{"formula": "AgAlSiTe4", "sg": "I-4", "xc": "HSE06 + spin-orbit coupling", "S_undoped(900 K) with DOS scattering [μV K⁻¹]": -532}
{"formula": "CuInMo2O8", "sg": "C2/c", "xc": "HSE06 + spin-orbit coupling", "S_undoped(600 K) with DOS scattering [μV K⁻¹]": -614, "S_undoped(900 K) with DOS scattering [μV K⁻¹]": -416}
{"formula": "2H-LiNbS2", "xc": "HSE06 + spin-orbit coupling", "S_undoped(600 K) with DOS scattering [μV K⁻¹]": 776, "S_undoped(900 K) with DOS scattering [μV K⁻¹]": 543}
{"formula": "Sr2ZnPN", "sg": "P21/m", "xc": "HSE06 + spin-orbit coupling", "S_undoped(900 K) with DOS scattering [μV K⁻¹]": 812}
{"formula": "titanium nickel germanide (TiNiGe)", "sg": "Pnma", "xc": "HSE06 + spin-orbit coupling", "S_undoped(300 K) with DOS scattering [μV K⁻¹]": -39, "S_undoped(600 K) with DOS scattering [μV K⁻¹]": -38, "S_undoped(900 K) with DOS scattering [μV K⁻¹]": -33}
{"formula": "PrCuSn", "sg": "P63/mmc", "xc": "HSE06", "S_undoped(300 K) with DOS scattering [μV K⁻¹]": 11, "S_undoped(600 K) with DOS scattering [μV K⁻¹]": 19, "S_undoped(900 K) with DOS scattering [μV K⁻¹]": 23}
{"formula": "Ba2SiN2", "sg": "Cmce", "xc": "r2SCAN + spin-orbit coupling", "remark": "The undoped crystal's own electrons and holes change the coefficient by 10 μV/K or more up to 10²⁰ per cm³ at 300 K, up to 10²⁰ at 600 K and up to 10²¹ at 900 K, and the second set's often at heavier doping and lower temperature too. Those values, of which some even have their sign reversed, hang on the overlap, and on giving electrons and holes the same relaxation time. r2SCAN can close a real gap", "S_undoped(300 K) with DOS scattering [μV K⁻¹]": 7, "S_undoped(600 K) with DOS scattering [μV K⁻¹]": 23, "S_undoped(900 K) with DOS scattering [μV K⁻¹]": 15}
{"formula": "yttrium silver selenide (YAgSe2)", "sg": "P-421m", "xc": "HSE06 + spin-orbit coupling", "S_undoped(900 K) with DOS scattering [μV K⁻¹]": -214}